When BaKBiTe3 in P21/m is calculated with r2SCAN, the CBM effective mass is 0.33 m0.
When Zr2ON2 in Cm is calculated with r2SCAN, the CBM effective mass is 1.50 m0.